First-principles data

According to r2SCAN, TiRu5Ga4 in P4/mmm has a shear modulus of 107 GPa, an E of 277 GPa, a Poisson's coefficient ν of 0.30, a ρ of 10.1 g cm⁻³, a bulk modulus B of 226 GPa and an A^U of 0.04.
According to r²SCAN+rVV10, Ba3Mg2As4 in C2/m has a shear modulus of 28.4 GPa, an E of 70.3 GPa, a Poisson's coefficient ν of 0.24, a ρ of 4.79 g cm⁻³, a bulk modulus B of 44.3 GPa and an A^U of 0.27.
According to r2SCAN, La2NiS5Sc in Cmc21 has a shear modulus of 40.5 GPa, an E of 104 GPa, a Poisson's coefficient ν of 0.29, a ρ of 4.78 g cm⁻³, a bulk modulus B of 81.8 GPa and an A^U of 0.25.
According to r2SCAN, Rb2IrF6 in P-3m1 has a shear modulus of 13.5 GPa, an E of 35.2 GPa, a Poisson's coefficient ν of 0.30, a ρ of 5.42 g cm⁻³, a bulk modulus B of 29.5 GPa and an A^U of 0.15.
According to r2SCAN, BaPd5Si3 in Cmcm has a shear modulus of 44.5 GPa, an E of 119 GPa, a Poisson's coefficient ν of 0.34, a ρ of 7.80 g cm⁻³, a bulk modulus B of 124 GPa and an A^U of 1.0.
According to r2SCAN, F13H15O19Zn16 in P1 has a shear modulus of 39 GPa and an E of 105 GPa.
According to r2SCAN, Ni2S4V in Imma has a shear modulus of 45.7 GPa, an E of 117 GPa, a Poisson's coefficient ν of 0.28, a ρ of 4.41 g cm⁻³, a bulk modulus B of 86.2 GPa and an A^U of 0.13.
According to r²SCAN+rVV10, AuBi2Ni in P-3m1 has a shear modulus of 28 GPa and an E of 76 GPa.
At the r²SCAN+rVV10 level, NSTa in R-3m shows a shear modulus of 33.2 GPa, an E of 85.5 GPa, a Poisson's coefficient ν of 0.29, a ρ of 8.11 g cm⁻³, a bulk modulus B of 48.7 GPa and an A^U of 7.0.
At the r²SCAN+U level, K2NiMo2O8 in Cmce shows a shear modulus of 19.9 GPa, an E of 51.7 GPa, a Poisson's coefficient ν of 0.30, a ρ of 3.46 g cm⁻³, a bulk modulus B of 41.4 GPa and an A^U of 0.84.
According to r2SCAN, AgCu2La2 in Cmmm has a shear modulus of 17 GPa and an E of 47 GPa.
At the r2SCAN level, Al2Au4Sn in R-3m shows a shear modulus of 21.2 GPa, an E of 59.6 GPa, a Poisson's coefficient ν of 0.40, a ρ of 11.9 g cm⁻³, a bulk modulus B of 103 GPa and an A^U of 0.87.
At the r²SCAN+rVV10 level, AgHg2Te4Tl in I-42m shows a shear modulus of 12 GPa and an E of 34 GPa.
At the r2SCAN level, TaNiPt2 in Pmmn shows a shear modulus of 100 GPa and an E of 266 GPa.
According to r2SCAN, La8SnZn2 in C2/m has a shear modulus of 15.1 GPa, an E of 39.9 GPa, a Poisson's coefficient ν of 0.33, a ρ of 6.51 g cm⁻³, a bulk modulus B of 37.7 GPa and an A^U of 0.72.
At the r²SCAN+rVV10 level, BaPdGa6 in P4/mmm shows a shear modulus of 35 GPa and an E of 91 GPa.
According to r2SCAN, HfB12 in Fm-3m has a shear modulus of 215 GPa and an E of 497 GPa.
According to r²SCAN+rVV10, CoNiSe4 in P2/m has a shear modulus of 26.5 GPa, an E of 69.9 GPa, a Poisson's coefficient ν of 0.32, a ρ of 6.72 g cm⁻³, a bulk modulus B of 55.1 GPa and an A^U of 2.5.
At the r2SCAN level, YPt7P2 in I4/mmm shows a shear modulus of 47.1 GPa, an E of 131 GPa, a Poisson's coefficient ν of 0.39, a ρ of 15.6 g cm⁻³, a bulk modulus B of 205 GPa and an A^U of 0.40.
According to r2SCAN, CaCu3Zn2V2O12 in Pn-3 has a shear modulus of 93 GPa and an E of 241 GPa.
According to r²SCAN+rVV10, NaSe3TbZn in Cmcm has a shear modulus of 16 GPa and an E of 42 GPa.
According to r²SCAN+rVV10, InSbSn in P63mc has a shear modulus of 22.8 GPa, an E of 57.5 GPa, a Poisson's coefficient ν of 0.26, a ρ of 6.75 g cm⁻³, a bulk modulus B of 39.9 GPa and an A^U of 0.41.
At the r2SCAN level, Sn2Te3 in Pnma shows a shear modulus of 8 GPa and an E of 20 GPa.
At the r2SCAN level, Co6AlGe in P4/mmm shows a shear modulus of 95.7 GPa, an E of 247 GPa, a Poisson's coefficient ν of 0.29, a ρ of 8.32 g cm⁻³, a bulk modulus B of 196 GPa and an A^U of 1.0.
At the r2SCAN level, SrLaGa3O7 in Cmm2 shows a shear modulus of 46.9 GPa, an E of 123 GPa, a Poisson's coefficient ν of 0.31, a ρ of 5.26 g cm⁻³, a bulk modulus B of 107 GPa and an A^U of 0.24. Experiment gives SrLaGa3O7 (P-421m) a density of 5.25 g/cm³ (single crystal, 298 K, approximate, pink Er-doped crystal, specific gravity).
At the r2SCAN level, Cl3La3O7Si2 in P21 shows a shear modulus of 44.5 GPa, an E of 114 GPa, a Poisson's coefficient ν of 0.28, a ρ of 4.67 g cm⁻³, a bulk modulus B of 85.0 GPa and an A^U of 0.06.
At the r2SCAN level, olivine-type LiO4ScSi shows a shear modulus of 70 GPa and an E of 174 GPa.
According to r2SCAN, CrGe2Ni9 in P4/mmm has a shear modulus of 93 GPa and an E of 242 GPa.
According to r²SCAN+rVV10, AgRh2Se4 in Fd-3m has a shear modulus of 13 GPa and an E of 38 GPa.
According to r2SCAN, Ba2MoN3 in P-1 has a shear modulus of 32.0 GPa, an E of 84.4 GPa, a Poisson's coefficient ν of 0.32, a ρ of 5.84 g cm⁻³, a bulk modulus B of 76.6 GPa and an A^U of 0.59.
At the r²SCAN+rVV10 level, CsCu2S4V in P2221 shows a shear modulus of 17 GPa and an E of 42 GPa.
At the r2SCAN level, Ag2BiS4Y in P2/m shows a shear modulus of 17.4 GPa, an E of 48.1 GPa, a Poisson's coefficient ν of 0.38, a ρ of 6.09 g cm⁻³, a bulk modulus B of 66.0 GPa and an A^U of 2.4.